DFT results

Calculations on P4O6S2 (C2/c) with r²SCAN+D4 yield a unit-cell volume of 865.0 Å³ and a number of formula units Z of 4. With rev-vdW-DF2, we obtain for MoW3S4Se4 (Pmm2) a unit-cell volume (12 atoms) of 230.6 Å³.